Computed values

crystal, symmetry, functional, remark, mixing energy relative to Mg₆SSe₅ and Ca₆SSe₅ in the C2/m structure [meV per atom]
Ca4Mg2SSe5, C2/m, HSE06, doubtful: it includes the strain energy of another functional's geometry, 31.27